Calculated properties

1. F16 In3 N2 O6 Sc3 (space group P-1): r²SCAN K_0 12 GPa
2. Ge1 Ni1 S3 (space group Amm2): HSE calculated bandgap 2.0 eV
3. NaCaSiO3(OH) (space group P21), interstitial O: r2SCAN with HSE06 band edges (remark: further charges may be stable) zero-phonon transition energy for hole capture by the q = -1 defect 3.29 eV, reorganization energy for hole capture by the q = -1 defect 3.02 eV
4. Co1 Fe6 V1 (space group P4/mmm): r²SCAN (ρλ)_max (worst transport axis) 13.9 ×10⁻¹⁶ Ω m², current spin polarization 18 %
5. Al2 Cu1 Mo1 (space group Cmmm): r²SCAN ħω_p (intraband, unscreened) 5.46 eV, minimum unscreened plasma energy over polarizations 5.20 eV, energy of the lowest plasmon mode 18.53 eV, solar absorptance of an opaque sample 42 %, luminous transmittance T_lum for a 10 nm thin film 22 %, width of the hyperbolic region 0.00 eV
6. zinc cyanamide (ZnCN2) (space group I-4m2): r2SCAN+rVV10 calculated density 3.41 g/cc, energy above the convex hull of competing phases 5 meV per atom, cohesive energy 4.90 eV per atom
7. hexagonal yttrium indium oxide (space group P63cm), at T = 300 K: r²SCAN cubic-to-harmonic force ratio in percent at classical thermal displacements 17, 4ph percentage of the scattering rate of heat-carrying modes 3, percentage of κ_lat carried by phonon coherences 4
8. Al4 La2 Pt1 Zn3 (space group P-4m2): r²SCAN calculated bandgap 0.0 eV
9. CsBrCl2 (space group P63/mmc), +3% biaxial strain in the (0001) plane: TASK calculated E_g (direct) 3.484 eV
10. La1 Yb1 Zn2 (space group Fm-3m): r²SCAN La 5d PDOS per atom integrated over occupied states 2.8, lanthanum 5d band centre (filled states only, Fermi level at zero) -1.77 eV, La 4f PDOS per atom integrated over occupied states 0.2, lanthanum 4f band centre (filled states only, Fermi level at zero) -0.84 eV, Yb 5d PDOS per atom integrated over occupied states 2.0, ytterbium 5d band centre (filled states only, Fermi level at zero) -2.18 eV
11. LaC (space group I4/mmm): r²SCAN highest magnetic moment on any atom 0.66 μB, μ_0M 0.27 T, magnitude of the spin polarisation of the Fermi-level density of states 63 %, lowest energy among non-FM spin configurations, referenced to FM 5 meV per magnetic atom
12. L12 TmAl3: r²SCAN average Bader volume of Tm 15.9 Å3, average Bader volume of Al 19.3 Å3
13. OsGa3 (space group P42/mnm): r²SCAN K_0 136 GPa
14. F10 Na4 Pa1 (space group P4/m): r²SCAN magnetization M 0.0 μB per atom
15. Ba2RhNbO6 (space group P63/mmc): r²SCAN NN Nb–O separation 1.94 angstrom, NN Rh–O separation 2.03 angstrom, NN Ba–O separation 2.79 angstrom
16. La2Pd4Cu3 (space group Cmce), (110) surface: r²SCAN specific surface energy 1.3 J/m^2
17. Al1 Au2 In1 Ti2 (space group P-4m2): r²SCAN (remark: doubtful) conduction-band effective mass 0.73 m₀
18. Bi4 O11 V2 (space group Cm): GW (G₀W₀@r2SCAN) calculated bandgap 4.1 eV
19. La2AgCu (space group Fm-3m): HSE lowest Γ-point phonon frequency excluding acoustic modes (imaginary reported as negative) 57.58 1/cm
20. Ni2 S1 (space group C2/c): r²SCAN S NQCC (absolute value) 6.05 MHz, highest S NQR frequency 3.07 MHz
21. C1 Sb1 V2 (space group P63/mmc): r2SCAN, from the Fermi surface mean intraband plasma frequency 3.41 eV
22. geversite (platinum diantimonide): r2SCAN+rVV10 longitudinal sound velocity 4.53 km s⁻¹, shear-wave speed 2.60 km s⁻¹, θ_D 302 K; vs measured: Debye temperature = 325 K (single crystal, 300 K, calorimetric, approximate, heat capacity)
23. Al1 K3 P2 (space group P-1): r2SCAN+rVV10 DOS effective mass m_d* of the conduction band 0.35 m₀, 300 K effective density of conduction-band states N_C 5.1e+18 cm⁻³, energy separation between the two lowest conduction bands 0.55 eV, m_h 4.3 m₀, m*_DOS,h 5.7 m₀, 300 K effective density of valence-band states N_V 3.4e+20 cm⁻³
24. Hf3 Ni4 Sb4 (space group I-42m): r²SCAN average volume per atom 20 Å^3/atom
25. Cu2 I4 Mg1 (space group P-42m): r2SCAN+rVV10 Mg NQCC (absolute value) 0.037 MHz, highest Mg NQR frequency 0.011 MHz, EFG tensor eigenvalue V_zz for I -22.0 ×10²¹ V/m², asymmetry parameter η of the I EFG tensor 0.06, I NQCC (absolute value) 365 MHz, highest I NQR frequency 110 MHz
26. CoRh2Al4 (space group P4/mmm): r²SCAN Fermi-level DOS projected onto Co 3d orbitals (per eV per Co atom) 0.49, Fermi-level DOS projected onto Rh 4d orbitals (per eV per Rh atom) 0.35, Fermi-level DOS projected onto Al 3p orbitals (per eV per Al atom) 0.27
27. As1 Bi4 Ga1 In4 (space group Imm2): r²SCAN (remark: doubtful; metallic, and in good metals electrons carry most of the heat; the lattice part leaves out scattering by electrons, so may be too high) direction-averaged lattice contribution to the thermal conductivity at 300 K 3.369 W/m·K, direction-averaged lattice contribution to the thermal conductivity at 300 K with every element isotopically pure 3.373 W/m·K
28. NdFe5Ga7 (space group Imm2): r²SCAN (remark: 4f moments left out) highest magnetic moment on any atom 2.76 μB, μ_0M 0.72 T, magnitude of the spin polarisation of the Fermi-level density of states 37 %, lowest energy among non-FM spin configurations, referenced to FM 24 meV per magnetic atom
29. Au1 Br1 Ca2 O2 (space group R-3m): r²SCAN average volume per atom 20 Å^3/atom
30. Mn4 O12 P3 (space group Cc): HSE calculated E_g (direct) 1.81 eV
31. Ag4Zn4Al (space group I4/mmm): r²SCAN real part of the dielectric function at 633 nm -20, dielectric loss factor ε″ at 633 nm wavelength 19
32. Cl1 O8 P2 U1 (space group C2/m): r²SCAN average volume per atom 17 Å^3/atom